First-principles data

r2SCAN+rVV10 predicts that amorphous Nb71La29 oxide (remark: a learned potential made the glass; this method failed its lab check; its conductivities tend to be low) has an Allen-Feldman thermal conductivity at 600 K of 0.868 W/mK.
r2SCAN+rVV10 predicts that amorphous Al74Si18Ba8 oxynitride with 34% N (remark: a learned potential made the glass; this method failed its lab check; its conductivities tend to be low) has an Allen-Feldman thermal conductivity at 100 K of 0.442 W/mK, an Allen-Feldman thermal conductivity at 150 K of 0.694 W/mK, an Allen-Feldman thermal conductivity at 200 K of 0.884 W/mK, an Allen-Feldman thermal conductivity at 250 K of 1.02 W/mK, an Allen-Feldman thermal conductivity at 400 K of 1.26 W/mK and an Allen-Feldman thermal conductivity at 500 K of 1.34 W/mK.
r2SCAN+rVV10 gives non-crystalline Zr0.5Nb0.3La0.2O2.05 (remark: a learned potential made the glass; this method failed its lab check; its conductivities tend to be low) an Allen-Feldman thermal conductivity at 100 K of 0.443 W/mK, an Allen-Feldman thermal conductivity at 150 K of 0.618 W/mK, an Allen-Feldman thermal conductivity at 200 K of 0.744 W/mK, an Allen-Feldman thermal conductivity at 250 K of 0.833 W/mK, an Allen-Feldman thermal conductivity at 400 K of 0.973 W/mK and an Allen-Feldman thermal conductivity at 500 K of 1.02 W/mK.
r2SCAN+rVV10 predicts that amorphous Si59C41 at 2.474 g/cm³ (remark: a learned potential made the glass; this method failed its lab check; its conductivities tend to be low) has an Allen-Feldman thermal conductivity at 600 K of 1.09 W/mK.
r2SCAN+rVV10 predicts that amorphous Ge50Si11Te39 (remark: a learned potential made the glass; this method failed its lab check; its conductivities tend to be low) has an Allen-Feldman thermal conductivity at 600 K of 0.179 W/mK.
r2SCAN+rVV10 gives amorphous Ta71Ge5Te24 oxide (remark: a learned potential made the glass; this method failed its lab check; its conductivities tend to be low) an Allen-Feldman thermal conductivity at 100 K of 0.324 W/mK, an Allen-Feldman thermal conductivity at 150 K of 0.432 W/mK, an Allen-Feldman thermal conductivity at 200 K of 0.510 W/mK, an Allen-Feldman thermal conductivity at 250 K of 0.567 W/mK, an Allen-Feldman thermal conductivity at 400 K of 0.666 W/mK and an Allen-Feldman thermal conductivity at 500 K of 0.699 W/mK.
r2SCAN+rVV10 gives non-crystalline Ge36Si27Te37 (remark: a learned potential made the glass; this method failed its lab check; its conductivities tend to be low) an Allen-Feldman thermal conductivity at 600 K of 0.184 W/mK.
r2SCAN+rVV10 predicts that non-crystalline Al0.8Mg0.2OxNy (N/(N+O) = 0.09) (remark: a learned potential made the glass; this method failed its lab check; its conductivities tend to be low) has an Allen-Feldman thermal conductivity at 600 K of 1.81 W/mK.
r2SCAN+rVV10 predicts that non-crystalline B0.58Ge0.18Si0.18Zn0.06O1.65 (remark: a learned potential made the glass; the cells have voids; this method failed its lab check; its conductivities tend to be low) has an Allen-Feldman thermal conductivity at 100 K of 0.291 W/mK, an Allen-Feldman thermal conductivity at 150 K of 0.369 W/mK, an Allen-Feldman thermal conductivity at 200 K of 0.422 W/mK, an Allen-Feldman thermal conductivity at 250 K of 0.462 W/mK, an Allen-Feldman thermal conductivity at 400 K of 0.546 W/mK and an Allen-Feldman thermal conductivity at 500 K of 0.585 W/mK.
r2SCAN+rVV10 gives amorphous Ta73Ti17Si10 oxide (remark: a learned potential made the glass; this method failed its lab check; its conductivities tend to be low) an Allen-Feldman thermal conductivity at 600 K of 0.834 W/mK.
r2SCAN+rVV10 gives non-crystalline Ta0.84Al0.16O2.34 (remark: a learned potential made the glass; this method failed its lab check; its conductivities tend to be low) an Allen-Feldman thermal conductivity at 100 K of 0.346 W/mK, an Allen-Feldman thermal conductivity at 150 K of 0.463 W/mK, an Allen-Feldman thermal conductivity at 200 K of 0.547 W/mK, an Allen-Feldman thermal conductivity at 250 K of 0.609 W/mK, an Allen-Feldman thermal conductivity at 400 K of 0.720 W/mK and an Allen-Feldman thermal conductivity at 500 K of 0.758 W/mK.
r2SCAN+rVV10 gives non-crystalline C (ρ = 3.4 g/cm³) (remark: a learned potential made the glass; the glass is under strong stress; this method failed its lab check; its conductivities tend to be low) an Allen-Feldman thermal conductivity at 100 K of 0.480 W/mK, an Allen-Feldman thermal conductivity at 150 K of 1.04 W/mK, an Allen-Feldman thermal conductivity at 200 K of 1.66 W/mK, an Allen-Feldman thermal conductivity at 250 K of 2.25 W/mK, an Allen-Feldman thermal conductivity at 400 K of 3.59 W/mK and an Allen-Feldman thermal conductivity at 500 K of 4.15 W/mK.